First-principles data

According to DFT (r2SCAN), rhombohedral Ca3La4O9 (space group R3, rhombohedral) has a Kurtz–Perry effective second-harmonic generation coefficient d_KP of 2.50 pm/V, a max. d_SHG (all polarizations parallel) of 3.62 pm/V and a Miller's ratio of 0.111 pm/V.